Simulation summary

r2SCAN run on KVCl6 [C2/c, No. 15] finished: unit cell volume (32 atoms) = 807.4 Å³
PBEsol+SOC run on cubic hafnium(IV) oxide [Fm-3m, No. 225] finished: unit cell volume = 126.5 Å³, number of atoms in the cell = 12
PET-OMat-S (machine-learned potential) run on Pb4MgS2Se3 [R-3m, No. 166] finished: unit cell volume (hexagonal axes) = 808.8 Å³, number of atoms in the cell = 30, volume per atom = 26.96 Å³
LDA run on MoIrRu3Ni3 [P-4m2, No. 115] finished: unit cell volume = 98.77 Å³, number of atoms in the cell = 8